Calculated properties

MS-B86bl gives cubic PbMn4Nb (space group F-43m) (remark: doubtful) a volume of the conventional unit cell (Z = 4) of 336.5 Å³.
DFT-r2SCAN gives BaBiLiSSe2 (space group Cmcm) a volume of the unit cell (24 atoms) of 634.4 Å³ and a volume per atom of 26.43 Å³.
vdW-DF3-opt2 predicts that rhombohedral GeIn2S2Te2 (space group R3m) has a unit cell volume (hexagonal axes, Z = 3) of 536.7 Å³ and a volume per atom of 25.56 Å³.
DFT-PBEsol gives Ag3O2 (space group R-3m) a unit cell volume (hexagonal axes) of 239.0 Å³ and a number of atoms in the cell of 15.
rev-vdW-DF2 gives rhombohedral GeSnC2 (space group R3m) a volume of the unit cell (hexagonal axes) of 170.5 Å³ and a number of formula units Z of 3.
DFT-PBEsol gives Ti2CoAl4 (space group Cm) a unit cell volume (14 atoms) of 206.1 Å³ and a volume per atom of 14.72 Å³.
r2SCAN+rVV10 gives LiTiPdGa (space group F-43m) a unit cell volume (Z = 4) of 224.0 Å³.
vdW-DF2 gives trigonal Al2Mg2Te4Se (space group P-3m1) a unit cell volume (Z = 1) of 282.4 Å³.
DFT-HSE06 gives tetragonal Pb2ZrTiO6 (lead zirconate titanate 50/50) (space group P4mm) a cell volume V of 138.0 Å³ and a number of atoms in the cell of 10.
r2SCAN+rVV10 gives rhombohedral GaAu2RuSc4 (space group R-3m) a unit cell volume (hexagonal axes) of 438.1 Å³ and a number of formula units Z of 3.
DFT-PBEsol gives SiGe3O8 (space group C2) a volume of the conventional unit cell (24 atoms) of 353.2 Å³.
PET-OMAD-S (machine-learned potential) gives hexagonal AlZn3PAs2 (space group P-6m2) a unit cell volume (7 atoms) of 135.3 Å³ and a volume per atom of 19.33 Å³.